| Formula | Symmetry | System | Functional | Remark | Surface semilocal EA [eV] | Semilocal ionisation potential IP = E_vac − E_V [eV] |
|---|---|---|---|---|---|---|
| chalcopyrite CuAlTe2 | - | (110) surface plane | r2SCAN+rVV10 | - | 3.29 | 4.99 |
| wolframite InTaO4 | P2/c | (010) surface plane | r²SCAN | - | 3.01 | 7.26 |
| ZnGaPS | Pmm2 | (010) surface plane | r2SCAN+rVV10 | from the mean of two faces 0.7 eV apart | 4.28 | 5.45 |
| CuGa3As2Se2 | P-4m2 | (001) surface plane | r2SCAN+rVV10 | - | 4.33 | 4.79 |